DFT results

We ran DFT (r2SCAN) on Sr₂Pd₂In₃ [C2/m] and found that its Drude plasma frequency is 3.79 eV, its rms electron group velocity at E_F is 5.48 ×10⁵ m/s, its figure of merit ρ_0λ is 21.3 ×10⁻¹⁶ Ω m², its smallest principal plasma frequency is 2.90 eV, its largest intraband plasma frequency is 4.47 eV and its ρ_0λ along the best axis is 16.7 ×10⁻¹⁶ Ω m².